Compound & Space group & Functional & Result \\
\hline
monoclinic TiNbZn & C2/m & r²SCAN & states at the Fermi level per eV per atom of its element (Ti 3d) 0.72; states at the Fermi level per eV per atom of its element (Nb 4d) 0.67; states at the Fermi level per eV per atom of its element (Zn 3d) 0.012 \\
monoclinic TiCo$_{2}$Ni$_{6}$ & C2/m & r²SCAN & states at the Fermi level per eV per atom of its element (Ti 3d) 0.76; states at the Fermi level per eV per atom of its element (Co 3d) 1.08; states at the Fermi level per eV per atom of its element (Ni 3d) 0.83 \\
YMg4Pd5 & P4/mmm & r²SCAN & states at the Fermi level per eV per atom of its element (Y 4d) 0.74; states at the Fermi level per eV per atom of its element (Pd 4d) 0.18 \\
orthorhombic CaSc$_{4}$Te$_{6}$ & Cmcm & r²SCAN+rVV10 & states at the Fermi level per eV per atom of its element (Ca 3d) 0.076; states at the Fermi level per eV per atom of its element (Sc 3d) 1.05; states at the Fermi level per eV per atom of its element (Te 5s) 0.004; states at the Fermi level per eV per atom of its element (Te 5p) 0.064 \\
ZrPd2Zn2 & C2/m & r²SCAN & states at the Fermi level per eV per atom of its element (Zr 4d) 0.90; states at the Fermi level per eV per atom of its element (Pd 4d) 0.19; states at the Fermi level per eV per atom of its element (Zn 3d) 0.009 \\
CsEuS2 & P63/mmc & r²SCAN+rVV10 & states at the Fermi level per eV per atom of its element (Eu 5d) 0.032; states at the Fermi level per eV per atom of its element (Eu 4f) 1.75; states at the Fermi level per eV per atom of its element (S 3p) 0.41 \\
cubic Ni$_{6}$GaGe & Fm-3m & r²SCAN & states at the Fermi level per eV per atom of its element (Ni 3d) 0.76; states at the Fermi level per eV per atom of its element (Ga 4s) 0.091; states at the Fermi level per eV per atom of its element (Ga 4p) 0.10; states at the Fermi level per eV per atom of its element (Ge 4s) 0.010; states at the Fermi level per eV per atom of its element (Ge 4p) 0.095 \\
hexagonal LaHg$_{3}$ & P6$_{3}$/mmc & r²SCAN & states at the Fermi level per eV per atom of its element (La 5d) 1.44; states at the Fermi level per eV per atom of its element (La 4f) 0.13; states at the Fermi level per eV per atom of its element (Hg 5d) 0.022 \\
tetragonal Ir$_{2}$HfAl & P4/mmm & r²SCAN & states at the Fermi level per eV per atom of its element (Ir 5d) 0.18; states at the Fermi level per eV per atom of its element (Hf 5d) 0.17; states at the Fermi level per eV per atom of its element (Al 3p) 0.097 \\
Cr2AsP & Pmmn & r²SCAN & states at the Fermi level per eV per atom of its element (Cr 3d) 0.57; states at the Fermi level per eV per atom of its element (As 4s) 0.011; states at the Fermi level per eV per atom of its element (As 4p) 0.15; states at the Fermi level per eV per atom of its element (P 3p) 0.14 \\
orthorhombic DyNiGe$_{2}$ & Immm & r²SCAN & states at the Fermi level per eV per atom of its element (Dy 5d) 0.47; states at the Fermi level per eV per atom of its element (Ni 3d) 0.37; states at the Fermi level per eV per atom of its element (Ge 4s) 0.034; states at the Fermi level per eV per atom of its element (Ge 4p) 0.22 \\
Co2RhTa4Se12 & C2/m & r²SCAN+rVV10 & states at the Fermi level per eV per atom of its element (Co 3d) 0.15; states at the Fermi level per eV per atom of its element (Rh 4d) 0.63; states at the Fermi level per eV per atom of its element (Ta 5d) 0.19; states at the Fermi level per eV per atom of its element (Se 4p) 0.079 \\
Au8In2Bi & P-1 & r²SCAN & states at the Fermi level per eV per atom of its element (Au 5d) 0.081; states at the Fermi level per eV per atom of its element (In 5s) 0.15; states at the Fermi level per eV per atom of its element (In 5p) 0.32; states at the Fermi level per eV per atom of its element (Bi 6s) 0.037; states at the Fermi level per eV per atom of its element (Bi 6p) 0.49 \\
orthorhombic Ba$_{4}$Au$_{3}$In & Pmm2 & r²SCAN & states at the Fermi level per eV per atom of its element (Ba 5d) 0.76; states at the Fermi level per eV per atom of its element (Au 5d) 0.035; states at the Fermi level per eV per atom of its element (In 5s) 0.030; states at the Fermi level per eV per atom of its element (In 5p) 0.80 \\
monoclinic Hf$_{2}$ZrPd$_{4}$P$_{4}$ & Pm & r²SCAN & states at the Fermi level per eV per atom of its element (Hf 5d) 0.14; states at the Fermi level per eV per atom of its element (Zr 4d) 0.21; states at the Fermi level per eV per atom of its element (Pd 4d) 0.064; states at the Fermi level per eV per atom of its element (P 3p) 0.062 \\
triclinic Ag$_{5}$Ga$_{2}$Sn$_{2}$ & P-1 & r²SCAN & states at the Fermi level per eV per atom of its element (Ag 4d) 0.050; states at the Fermi level per eV per atom of its element (Ga 4s) 0.11; states at the Fermi level per eV per atom of its element (Ga 4p) 0.32; states at the Fermi level per eV per atom of its element (Sn 5s) 0.074; states at the Fermi level per eV per atom of its element (Sn 5p) 0.43 \\
monoclinic HfIr & P2$_{1}$/m & r²SCAN & states at the Fermi level per eV per atom of its element (Hf 5d) 0.45; states at the Fermi level per eV per atom of its element (Ir 5d) 0.20 \\
BaSr9Ca2 & P4/mmm & r²SCAN & states at the Fermi level per eV per atom of its element (Ba 5d) 1.01; states at the Fermi level per eV per atom of its element (Sr 4d) 0.61; states at the Fermi level per eV per atom of its element (Ca 3d) 0.33 \\
rhombohedral Y$_{8}$C$_{3}$NSe$_{3}$ & R-3m & r²SCAN & states at the Fermi level per eV per atom of its element (Y 4d) 0.39; states at the Fermi level per eV per atom of its element (C 2p) 0.056; states at the Fermi level per eV per atom of its element (N 2p) 0.019; states at the Fermi level per eV per atom of its element (Se 4p) 0.045 \\
orthorhombic MnNiP & Pnma & r²SCAN & states at the Fermi level per eV per atom of its element (Mn 3d) 0.46; states at the Fermi level per eV per atom of its element (Ni 3d) 0.44; states at the Fermi level per eV per atom of its element (P 3p) 0.27 \\
monoclinic CrHfSe$_{4}$ & P2/m & r²SCAN+rVV10 & states at the Fermi level per eV per atom of its element (Cr 3d) 0.45; states at the Fermi level per eV per atom of its element (Hf 5d) 0.11; states at the Fermi level per eV per atom of its element (Se 4p) 0.47 \\
Sc4Ti2Si3N3 & C2/c & r²SCAN & states at the Fermi level per eV per atom of its element (Sc 3d) 0.35; states at the Fermi level per eV per atom of its element (Ti 3d) 0.79; states at the Fermi level per eV per atom of its element (Si 3p) 0.11; states at the Fermi level per eV per atom of its element (N 2p) 0.038 \\
trigonal Gd$_{2}$PCl$_{2}$ & P-3m1 & r²SCAN+rVV10 & states at the Fermi level per eV per atom of its element (Gd 5d) 0.59; states at the Fermi level per eV per atom of its element (Gd 4f) 0.092; states at the Fermi level per eV per atom of its element (P 3p) 0.055; states at the Fermi level per eV per atom of its element (Cl 3p) 0.042 \\
tetragonal HfTiSn & P4/nmm & r²SCAN & states at the Fermi level per eV per atom of its element (Hf 5d) 0.64; states at the Fermi level per eV per atom of its element (Ti 3d) 0.67; states at the Fermi level per eV per atom of its element (Sn 5s) 0.003; states at the Fermi level per eV per atom of its element (Sn 5p) 0.094 \\
rhombohedral Ca$_{2}$IrSi & R3m & r²SCAN+rVV10 & states at the Fermi level per eV per atom of its element (Ca 3d) 0.44; states at the Fermi level per eV per atom of its element (Ir 5d) 0.58; states at the Fermi level per eV per atom of its element (Si 3p) 0.72 \\
rhombohedral Mg$_{4}$CuZn$_{2}$ & R-3m & r²SCAN & states at the Fermi level per eV per atom of its element (Cu 3d) 0.069; states at the Fermi level per eV per atom of its element (Zn 3d) 0.003 \\
orthorhombic Mg$_{3}$CrH$_{7}$ & Cmcm & r²SCAN & states at the Fermi level per eV per atom of its element (Cr 3d) 0.49; states at the Fermi level per eV per atom of its element (H 1s) 0.002 \\
monoclinic Sc$_{8}$IrAg$_{2}$ & C2/m & r²SCAN & states at the Fermi level per eV per atom of its element (Sc 3d) 0.48; states at the Fermi level per eV per atom of its element (Ir 5d) 0.11; states at the Fermi level per eV per atom of its element (Ag 4d) 0.038 \\
monoclinic Sr$_{3}$Zn$_{4}$In$_{2}$ & C2/m & r²SCAN & states at the Fermi level per eV per atom of its element (Sr 4d) 0.62; states at the Fermi level per eV per atom of its element (Zn 3d) 0.007; states at the Fermi level per eV per atom of its element (In 5s) 0.023; states at the Fermi level per eV per atom of its element (In 5p) 0.77 \\
orthorhombic Zr$_{5}$Mn$_{4}$Ga & Pmmm & r²SCAN & states at the Fermi level per eV per atom of its element (Zr 4d) 0.88; states at the Fermi level per eV per atom of its element (Mn 3d) 0.38; states at the Fermi level per eV per atom of its element (Ga 4s) 0.022; states at the Fermi level per eV per atom of its element (Ga 4p) 0.27 \\
tetragonal Sc$_{3}$Rh$_{2}$Ga & P4/mmm & r²SCAN & states at the Fermi level per eV per atom of its element (Sc 3d) 0.35; states at the Fermi level per eV per atom of its element (Rh 4d) 0.36; states at the Fermi level per eV per atom of its element (Ga 4s) 0.037; states at the Fermi level per eV per atom of its element (Ga 4p) 0.27 \\
orthorhombic Hf$_{3}$Rh$_{4}$Si$_{4}$ & Immm & r²SCAN & states at the Fermi level per eV per atom of its element (Hf 5d) 0.60; states at the Fermi level per eV per atom of its element (Rh 4d) 0.44; states at the Fermi level per eV per atom of its element (Si 3p) 0.27 \\